{"formula": "Ti4Ru3Zn", "sg": "Pmmm, no. 47", "xc": "r²SCAN", "plasma frequency [eV]": 3.39, "rms Fermi velocity [×10⁵ m/s]": 4.50, "resistivity times mean free path [×10⁻¹⁶ Ω m²]": 20.3, "lowest plasma frequency [eV]": 2.75, "highest plasma frequency [eV]": 3.89, "resistivity times mean free path along best axis [×10⁻¹⁶ Ω m²]": 16.5}
{"formula": "ErReB4", "sg": "Pbam", "xc": "r²SCAN", "plasma frequency [eV]": 2.56, "rms Fermi velocity [×10⁵ m/s]": 3.19, "resistivity times mean free path [×10⁻¹⁶ Ω m²]": 26.0, "lowest plasma frequency [eV]": 1.96, "highest plasma frequency [eV]": 2.93, "resistivity times mean free path along best axis [×10⁻¹⁶ Ω m²]": 20.0}
{"formula": "Rh2PdSi2", "sg": "P4/mbm, no. 127", "xc": "r²SCAN", "plasma frequency [eV]": 4.57, "rms Fermi velocity [×10⁵ m/s]": 5.32, "resistivity times mean free path [×10⁻¹⁶ Ω m²]": 13.5, "lowest plasma frequency [eV]": 3.94, "highest plasma frequency [eV]": 5.62, "resistivity times mean free path along best axis [×10⁻¹⁶ Ω m²]": 9.41}
{"formula": "Mn2FeB2", "sg": "Cmmm", "xc": "r²SCAN", "plasma frequency [eV]": 4.29, "rms Fermi velocity [×10⁵ m/s]": 3.86, "resistivity times mean free path [×10⁻¹⁶ Ω m²]": 11.6, "lowest plasma frequency [eV]": 3.99, "highest plasma frequency [eV]": 4.49, "resistivity times mean free path along best axis [×10⁻¹⁶ Ω m²]": 10.7}